Zn3CuRh2 (space group Cmmm), on the lattice of Rh2AgZn3; hybrid DFT (HSE06); lowest optical phonon at the zone centre (negative if imaginary): 67.91 cm⁻¹